Computed values

With r2SCAN+rVV10 on a learned potential's paths, we obtain for zinc hopping between interstitial positions in ZnBa2Sb2 (Ibam) (ion charge: 2, path: the easiest) a migration barrier of 0.83 eV. Calculations on UAsSe (P4/nmm) with PET-OMat-S (machine-learned potential) yield a bulk modulus of 78 GPa. When UAsSe (P4/nmm) is measured, the bulk modulus is 99 GPa. Calculations on TiCaAs2 (R3m) with r²SCAN yield a theoretical band gap of 0.00 eV. Calculations on SrCa2 (I4/mmm) with r²SCAN yield a daylight through a 10 nm film of 66 %, a width of hyperbolic range of 0.00 eV and a mean interband ε2 from 800 to 2500 nm of 19.